Simulation summary

yttrium nickel silicide (YNi6Si4) in P-6m2; DFT-r2SCAN; resistivity ρ at 300 K: 24.0 μΩ-cm
TiAl3-type NbGa3, uniaxially strained by +0.8% along [001]; DFT-r2SCAN (remark: doubtful); resistivity ρ at 300 K: 25.3 μΩ-cm
indium niobium sulfide (InNbS2) in P-6m2; DFT-r2SCAN; resistivity ρ at 300 K: 71.0 μΩ-cm
TiWPtAl5 intermetallic in Pmm2; DFT-PBEsol; resistivity ρ at 300 K: 56.7 μΩ-cm
TiTa2Ge2Si4 in C222; DFT-PBEsol; resistivity ρ at 300 K: 16.0 μΩ-cm
BaRuIrGe2 in I-4m2; PBEsol + spin-orbit coupling; resistivity ρ at 300 K: 23.0 μΩ-cm
calcium silicide (Ca2Si3) in Immm; DFT-r2SCAN; resistivity ρ at 300 K: 28.4 μΩ-cm
LaZnGaAl2 in Imm2; DFT-PBEsol; resistivity ρ at 300 K: 25.0 μΩ-cm
titanium diantimonide in I4/mmm; DFT-r2SCAN; resistivity ρ at 300 K: 38.4 μΩ-cm
Zr3Mo in Cmmm, on the lattice of Ta3Mo; DFT-PBEsol; resistivity ρ at 300 K: 36.9 μΩ-cm
LuZr3 intermetallic in Pmm2; DFT-r2SCAN; resistivity ρ at 300 K: 55.3 μΩ-cm
SrLaPd4In2 intermetallic in P-6m2; DFT-r2SCAN; resistivity ρ at 300 K: 17.0 μΩ-cm
iron cobalt germanide (Fe3Co4Ge2) in P-3m1; DFT-PBEsol; resistivity ρ at 300 K: 9.0 μΩ-cm
tantalum niobium antimonide (Ta2NbSb) in Ama2; DFT-PBEsol; resistivity ρ at 300 K: 57.0 μΩ-cm
Ti3GaC2 in P63/mmc; DFT-r2SCAN; resistivity ρ at 300 K: 19.0 μΩ-cm
hexagonal Mg2Ni in P6222; DFT-r2SCAN; resistivity ρ at 300 K: 19.0 μΩ-cm
Sc3Ru3BP2 in P-62m; DFT-PBEsol; resistivity ρ at 300 K: 36.0 μΩ-cm
CaAgYZn intermetallic in P4mm; DFT-PBEsol; resistivity ρ at 300 K: 30.9 μΩ-cm
Ta4Mo3 intermetallic in R-3m, lattice fixed to that of V4Mo3; DFT-PBEsol; resistivity ρ at 300 K: 3.6 μΩ-cm
Y8ThN6 in R-3; DFT-r2SCAN; resistivity ρ at 300 K: 32.6 μΩ-cm
211 MAX phase Ti2AlC; DFT-PBEsol; resistivity ρ at 300 K: 11.3 μΩ-cm; vs measured: resistivity 40 μΩ cm (ceramic)
LaRh2Sn2 intermetallic in P4/nmm; PBEsol + spin-orbit coupling; resistivity ρ at 300 K: 48.0 μΩ-cm
MnPt3 in I4/mmm; DFT-PBEsol; resistivity ρ at 300 K: 23.0 μΩ-cm
lutetium beryllium germanide (LuBeGe) in P-6m2; DFT-PBEsol; resistivity ρ at 300 K: 14.6 μΩ-cm